A randomly mixed alloy of Sr<sub>0.667</sub>Ca<sub>0.333</sub>Ta<sub>2</sub>O<sub>6</sub> in Pnma was studied in r²SCAN, where its mixing energy equals 4.1 meV atom⁻¹, its regular-solution coefficient of the mixing energy equals 0.168 eV per shared site, its D<sub>calc</sub> equals 7.55 g cm⁻³ and its excess volume relative to Vegard's law equals 0.1 %.